AlSc₂Zn₃ (space group #8) was studied in PET-OMAD-S (machine-learned potential), where its unit cell volume equals 205.0 Å³ and its number of atoms in the cell equals 12.

niobium monosulfide (space group #187) was studied in PBEsol, where its cell volume V equals 30.29 Å³ and its number of atoms in the cell equals 2.

Within r²SCAN, NbV3Ga2 (space group C2/m) is found to have a cell volume V of 350.2 Å³, a number of formula units Z of 4 and a volume per atom of 14.59 Å³.

Within LDA, MoTi (space group #12) is found to have a cell volume V of 181.9 Å³ and a number of formula units Z of 6.

Within r²SCAN, La₂OSn₂Y₂ (space group #139) is found to have a volume of the conventional unit cell of 377.6 Å³ and a number of atoms in the cell of 14.

Br₂I₂Ra (space group #1) was studied in r²SCAN, where its unit-cell volume (10 atoms) equals 413.7 Å³ and its volume per atom equals 41.37 Å³.

Ca2TiSnO6 (space group Fm-3m) was studied in r²SCAN, where its cell volume V equals 487.7 Å³ and its number of formula units Z equals 4.

La2PtAs (space group Cmcm) was studied in PBEsol, where its cell volume V equals 424.5 Å³ and its number of formula units Z equals 4.

Within CHGNet 0.3.0 (machine-learned potential), beta-cobalt is found to have a cell volume of 43.04 Å³ and a number of atoms in the cell of 4.

Within PBEsol, HfZn₇ (space group #225) is found to have a unit-cell volume of 492.2 Å³ and a number of formula units Z of 4.

Co₄MoTa₅ (space group #123) was studied in SOGGA, where its cell volume (Z = 1) equals 142.2 Å³ and its volume per atom equals 14.22 Å³.

Within LDA, WRu6Al5 (space group Cmmm) is found to have a cell volume of 317.5 Å³ and a number of formula units Z of 2.

Within rVV10, PdS₄Ti (space group #10) is found to have a unit-cell volume of 116.3 Å³ and a number of formula units Z of 1.

NbW (space group #221) was studied in revPBE, where its volume of the unit cell equals 34.52 Å³, its number of formula units Z equals 1 and its volume per atom equals 17.26 Å³.

Fr2CuAgTiS4 (space group C222) was studied in r2SCAN+D3(BJ)-ATM, where its unit cell volume (18 atoms) equals 484.6 Å³.

α-germanium telluride was studied in SevenNet-l3i5 (machine-learned potential), where its unit cell volume (hexagonal axes, 6 atoms) equals 170.6 Å³.

ClHLi₂ (space group #166) was studied in PBEsol, where its volume of the conventional unit cell (hexagonal axes) equals 152.4 Å³, its number of atoms in the cell equals 12 and its volume per atom equals 12.70 Å³.

Within PET-OMAD-S (machine-learned potential), aluminum vanadate (space group #88) is found to have a unit cell volume (24 atoms) of 244.3 Å³.

F₁₅Li₁₂Sc (space group #12) was studied in r²SCAN, where its unit cell volume equals 492.2 Å³ and its number of formula units Z equals 2.

Within PBE, AsAuNa₂ (space group #63) is found to have a unit-cell volume (Z = 4) of 371.8 Å³.

Within r²SCAN, AsSnSr (space group #129) is found to have a cell volume V (6 atoms) of 181.7 Å³.

Within MACE-MPA-0 (machine-learned potential), CsMg4P3 (space group P4/mmm) is found to have a unit cell volume of 201.0 Å³ and a number of atoms in the cell of 8.

Within r²SCAN, Ga₂N₃Sc (space group #36) is found to have a conventional cell volume (Z = 4) of 294.5 Å³ and a volume per atom of 12.27 Å³.

Within PBEsol, CGeSn₂ (space group #31) is found to have a unit cell volume of 170.9 Å³, a number of formula units Z of 2 and a volume per atom of 21.36 Å³.